Computed values

Formula & Symmetry & Theory & Result \\
\hline
RbZn₃F₉ & P6/mmm, #191 & DFT (r2SCAN) & ΔE_hull 19 meV/atom; atomisation energy per atom 3.29 eV atom⁻¹; DOS at the Fermi level 0.36 per eV per atom; band-structure Sommerfeld coefficient γ_band 11.0 mJ/(mol K²); ρ 4.17 g/cc \\
Y₃Zn & Immm, #71 & DFT (r2SCAN) & ΔE_hull 47 meV/atom; atomisation energy per atom 3.62 eV atom⁻¹; DOS at the Fermi level 0.96 per eV per atom; band-structure Sommerfeld coefficient γ_band 9.08 mJ/(mol K²); ρ 4.96 g/cc \\
Ba2ScGeS5 & Cmc21 & r2SCAN+rVV10 & ΔE_hull 85 meV/atom; atomisation energy per atom 4.96 eV atom⁻¹; DOS at the Fermi level 0.04 per eV per atom; band-structure Sommerfeld coefficient γ_band 0.90 mJ/(mol K²); ρ 4.03 g/cc \\
LaPd₂SbP & P4/nmm, #129 & DFT (r2SCAN) & ΔE_hull 5 meV/atom; atomisation energy per atom 4.65 eV atom⁻¹; DOS at the Fermi level 0.30 per eV per atom; band-structure Sommerfeld coefficient γ_band 3.50 mJ/(mol K²); ρ 8.16 g/cc; energy of formation including the spin-orbit interaction -1.034 eV atom⁻¹ \\
Ti5Pd3 & P4/mmm & DFT (r2SCAN) & ΔE_hull 16 meV/atom; atomisation energy per atom 4.93 eV atom⁻¹; DOS at the Fermi level 0.64 per eV per atom; band-structure Sommerfeld coefficient γ_band 12.00 mJ/(mol K²); ρ 7.30 g/cc \\
Ti₈CN₃ & C2/m, #12 & DFT (r2SCAN) & ΔE_hull 37 meV/atom; atomisation energy per atom 6.20 eV atom⁻¹; DOS at the Fermi level 0.61 per eV per atom; band-structure Sommerfeld coefficient γ_band 17.3 mJ/(mol K²); ρ 4.82 g/cc \\
Rb₂UTe₃O₁₂ & R3̄m, #166 & DFT (r2SCAN) & ΔE_hull 17 meV/atom; atomisation energy per atom 4.42 eV atom⁻¹; DOS at the Fermi level 0.09 per eV per atom; band-structure Sommerfeld coefficient γ_band 3.8 mJ/(mol K²); ρ 5.55 g/cc; energy of formation including the spin-orbit interaction -1.758 eV atom⁻¹ \\
Zr₂Rh₅Ga & Pbam, #55 & DFT (r2SCAN) & ΔE_hull 0.0 meV/atom; atomisation energy per atom 6.08 eV atom⁻¹; DOS at the Fermi level 0.55 per eV per atom; band-structure Sommerfeld coefficient γ_band 10.48 mJ/(mol K²); ρ 10.43 g/cc \\
HfZrAs₂Te₂ & Imm2, #44 & DFT (r2SCAN) & ΔE_hull 18 meV/atom; atomisation energy per atom 4.68 eV atom⁻¹; DOS at the Fermi level 0.12 per eV per atom; band-structure Sommerfeld coefficient γ_band 1.74 mJ/(mol K²); ρ 7.85 g/cc; energy of formation including the spin-orbit interaction -0.956 eV atom⁻¹ \\
Sr₃Ir₄Sn₄ & I4̄3m, #217 & DFT (r2SCAN) & ΔE_hull 0.0 meV/atom; atomisation energy per atom 4.85 eV atom⁻¹; DOS at the Fermi level 0.69 per eV per atom; band-structure Sommerfeld coefficient γ_band 17.8 mJ/(mol K²); ρ 9.37 g/cc; energy of formation including the spin-orbit interaction -0.571 eV atom⁻¹ \\
Y₃Se₄ & I4/mmm, #139 & r2SCAN+rVV10 & ΔE_hull 36 meV/atom; atomisation energy per atom 5.55 eV atom⁻¹; DOS at the Fermi level 0.25 per eV per atom; band-structure Sommerfeld coefficient γ_band 4.06 mJ/(mol K²); ρ 5.24 g/cc \\
BaPt₂Ge & Pmmn, #59 & DFT (r2SCAN) & ΔE_hull 70 meV/atom; atomisation energy per atom 5.11 eV atom⁻¹; DOS at the Fermi level 0.35 per eV per atom; band-structure Sommerfeld coefficient γ_band 3.24 mJ/(mol K²); ρ 10.48 g/cc; energy of formation including the spin-orbit interaction -0.760 eV atom⁻¹ \\
Mg5Au3Sn & P63/mcm & DFT (r2SCAN) & ΔE_hull 93 meV/atom; atomisation energy per atom 2.86 eV atom⁻¹; DOS at the Fermi level 0.27 per eV per atom; band-structure Sommerfeld coefficient γ_band 5.76 mJ/(mol K²); ρ 7.91 g/cc; energy of formation including the spin-orbit interaction -0.415 eV atom⁻¹ \\
Ag₂PdSn & F4̄3m, #216 & DFT (r2SCAN) & ΔE_hull 99 meV/atom; atomisation energy per atom 3.43 eV atom⁻¹; DOS at the Fermi level 0.31 per eV per atom; band-structure Sommerfeld coefficient γ_band 2.96 mJ/(mol K²); ρ 10.35 g/cc; energy of formation including the spin-orbit interaction -0.149 eV atom⁻¹ \\
PdAl₆Ge₂ & P6̄2m, #189 & DFT (r2SCAN) & ΔE_hull 96 meV/atom; atomisation energy per atom 3.84 eV atom⁻¹; DOS at the Fermi level 0.35 per eV per atom; band-structure Sommerfeld coefficient γ_band 7.38 mJ/(mol K²); ρ 4.57 g/cc \\
CoNi₂ & C2/m, #12 & DFT (r2SCAN) & ΔE_hull 88 meV/atom; atomisation energy per atom 4.61 eV atom⁻¹; DOS at the Fermi level 1.19 per eV per atom; band-structure Sommerfeld coefficient γ_band 8.40 mJ/(mol K²); ρ 9.12 g/cc \\